SrRh2Ga9 (P6/mmm) was studied in r²SCAN, where its CIE 1976 lightness equals 83, its redness (a*) equals 2, its yellowness (b*) equals -1 and its C* (CIELAB color) equals 2.
Within r²SCAN, Ni3Cu (Pnma) is found to have a magnetic moment of 0.47 μB per atom.
The (101) face of SrPd2Al2 (P4/nmm) was studied in r²SCAN, where its specific surface energy equals 1.12 J m-2.
Within HSE06, a Zn-on-Ag antisite defect (Zn_{Ag}) in AgZnPO4 (silver zinc phosphate) (P2_1) (on the 2a site, fractional coordinates 0.04, 0, -0.0) is found to have a (+/0) level relative to the valence band maximum of 3.81 eV, a (+/0) level's depth below the conduction band minimum of 0.09 eV, a (0/−) level relative to the valence band maximum of 3.87 eV and a (0/−) level's depth below the conduction band minimum of 0.02 eV.